{"compound": "BaSrFe4O8", "space_group": "P-31m", "system": "temperature: 300, mass of: Ba, mass: 24.0", "method": "Boltzmann equation in the hybrid HSE06, with Ba's mass set to 24", "mean relative phonon linewidth at 300 K (BTE, HSE06, one element's mass changed) [%]": 5.85, "coherence fraction κ_C/κ_L at 300 K (HSE06 phonon BTE, one element's mass changed) [%]": 23.99, "relative contribution of four-phonon processes to the scattering of heat-carrying modes at 300 K, from the HSE06 Boltzmann transport equation with the atomic mass of one element modified [%]": 23.1, "50% heat accumulation mean free path Λ_50 at 300 K from the Boltzmann transport equation (HSE06, mass substitution on one element) [nm]": 6.7}